Calculated properties

crystal & symmetry & system & functional & remark & result & measured \\
\hline
Sc4Ru3Al & P4/mmm, tetragonal & - & r²SCAN & - & mean Bader charge (Sc) 1.47 e; mean Bader charge (Ru) -1.72 e; mean Bader charge (Al) -0.70 e & - \\
tetradymite-type Bi2Te2Se & R-3m, rhombohedral & - & r2SCAN+rVV10 & - & rms displacement along one axis at 298 K (Bi) 0.117 Å; rms displacement along one axis at 298 K (Te) 0.110 Å; rms displacement along one axis at 298 K (Se) 0.104 Å & - \\
I2Cl & C2, monoclinic & - & HSE & - & theoretical least direct gap 2.43 eV; theoretical band gap with spin-orbit coupling 2.04 eV; theoretical least direct gap with spin-orbit coupling 2.23 eV & - \\
In3GaP2Sb2 & Cm, monoclinic & - & PET-MAD-S 1.6+D3(BJ) (machine-learned potential) & without LO-TO splitting & top optical phonon 325 cm⁻¹ & - \\
Bi4Se3 (0001) (R-3m)/In (101) (I4/mmm) & - & - & r2SCAN+rVV10 & - & work of separation 0.61 J/m²; shortest distance across 3.13 Å; contact potential 0.58 eV & - \\
LaScZn2 & P4/mmm & - & HSE & - & density of states within about 0.4 eV of the Fermi level 0.726 states/eV per atom & - \\
CsCeSiSe4 & P212121, orthorhombic & - & r2SCAN+rVV10 & - & shear modulus 12 GPa; Young's modulus 30 GPa & - \\
SiCO4 & I-4m2 & - & r2SCAN+rVV10 & - & volume 12 Å³ per atom & - \\
HgAsP & Pmma, orthorhombic & (1,1) superlattice & GGA-PBEsol & - & density 7.672 g/cm³; mean distance to the nearest neighbour 2.616 Å; lattice constant a 12.95 Å; lattice constant b 3.449 Å; lattice constant c 5.941 Å; mean distance from P to its 3 nearest neighbours 2.333 Å & - \\
Ba3HfTa4O15 & Pc, monoclinic & - & r²SCAN & - & mean electron mass 1.10 electron masses & - \\
NiZnGa4 & P4/mcc, tetragonal & - & r²SCAN & - & width of hyperbolic range 0.00 eV; mean interband ε2 from 800 to 2500 nm 50 & - \\
MnSc2In2Al3O12 & P-6m2 & - & HSE & - & theoretical least direct gap 2.86 eV & - \\
Mg2NiSbO6 & P21/m, monoclinic & - & HSE & - & theoretical band gap 1.4 eV & - \\
TlGaNpBr6 & P42nm, tetragonal & - & r2SCAN+U & - & mean Bader charge (Tl) 0.73 e; mean Bader charge (Ga) 0.72 e; mean Bader charge (Np) 2.17 e; mean Bader charge (Br) -0.60 e & - \\
CaAuGa & Pnma, orthorhombic & - & r²SCAN & - & unscreened plasma energy of free electrons 4.10 eV; least unscreened plasma energy over polarisations 3.23 eV; lowest plasmon 12.42 eV; sunlight absorbed by an opaque piece 39 %; daylight through a 10 nm film 26 %; width of hyperbolic range 0.00 eV & - \\
famatinite Cu3SbS4 & I-42m, tetragonal & dilute F_S & r²SCAN & with a chemical potential of 0.0 eV for the replaced atom & heat of solution from its element -2.03 eV & - \\
molybdenite (molybdenum(IV) sulfide) & P63/mmc, hexagonal & Se_S–Ti_Mo & HSE & - & net spin moment (charge 0) 0 μB; net spin moment (charge -1) 1 μB; net spin moment (charge -2) 0 μB & - \\
MnAg3 & Pm-3m, cubic & - & SevenNet-l3i5 (machine-learned potential) & not the ground state & longitudinal speed of sound in a polycrystal 3.838 km/s; transverse speed of sound in a polycrystal 1.617 km/s; elastic Debye temperature 210.6 K & - \\
CoZnAs & P4/nmm & - & r²SCAN & - & interband ε2 (3 eV) 11; interband ε2 (5 eV) 11 & - \\
ZrC (100) (Fm-3m)/Zr2Ni (211) (I4/mcm) & - & - & r2SCAN+rVV10 & - & work of separation 2.90 J/m²; shortest distance across 1.91 Å; contact potential 0.0805 eV & - \\
Co(0001) on SnO2-ended BaSnO3(001) (cubic perovskite structure) & - & - & r2SCAN+rVV10 with HSE06 band edges & - & electron barrier -0.139 eV & - \\
Mg (0001) on top of C49-type TiSi2 (111) & - & - & r2SCAN+rVV10 & this method failed its lab check & work of separation 1.65 J/m²; work of adhesion (at most twice the metal's surface energy) 1.33 J/m²; contact angle 0 degrees & - \\
Na2LiCe3S6 & C2/m, monoclinic & - & r²SCAN & - & net moment 0.2 μB per atom & - \\
Fe4Ni5 & I4/mmm, tetragonal & - & MACE-MPA-0 (machine-learned potential) & - & volume 11 Å³ per atom & - \\
CdGa4As4Se & R3m, rhombohedral & N_Se, at the chemical potential limit most favorable to the defect & r2SCAN with HSE06 band edges & - & formation energy with Fermi level in mid gap 1.43 eV & - \\
GeBrF & P21/m & - & r2SCAN+rVV10 & - & mean Bader charge (Ge) 1.31 e; mean Bader charge (Br) -0.54 e; mean Bader charge (F) -0.77 e & - \\
holmium aluminum borate & R32, rhombohedral & hole carriers & HSE & The holes are so heavy that they may hop rather than move in bands, which the calculation assumes & highest power factor over relaxation time (300 K) 3.6 ×10¹⁰ W/(m K² s); highest power factor over relaxation time (600 K) 7.0 ×10¹⁰ W/(m K² s); highest power factor over relaxation time (900 K) 11 ×10¹⁰ W/(m K² s) & - \\
CsBaP & F-43m, cubic & - & r²SCAN & - & shear modulus 5 GPa; Young's modulus 15 GPa & - \\
BaCaZnO3 & Cmcm, orthorhombic & - & r²SCAN & - & field gradient Vzz (Ba) -3.91 ×10²¹ V/m²; field gradient's asymmetry (Ba) 0.27; quadrupole coupling size (Ba) 22.3 MHz; highest NQR line (Ba) 11.3 MHz; field gradient Vzz (Ca) 1.75 ×10²¹ V/m²; field gradient's asymmetry (Ca) 0.60 & - \\
SrNiF6 (10-10) (R-3m) on SnO2 (110) (P42/mnm) & - & - & r2SCAN+rVV10 with HSE06 band edges & - & valence offset (film less substrate) -2.36 eV; conduction offset (film less substrate) -1.38 eV & - \\
magnesium sulphide & P63mc, hexagonal & initial structure: P63mc & vdW-DF3-opt2 & - & energy of formation -1.6 eV per atom & MgS (Fm-3m): formation enthalpy = -346 kJ/mol, or -1.793 eV/atom (298.15 K) \\
Cu2ScAlO4 & P-3m1, trigonal & - & r²SCAN & - & electrons per atom (filled shells, O 2p) 5.1; band centre from the valence band top (filled shells, O 2p) -4.65 eV & - \\